Computed values

crystal; space group; system; theory; surface energy [J/m²]
Sr3CrN3; P63/m; (10-10) surface, ending in Sr over N and Sr; DFT-r2SCAN; 0.84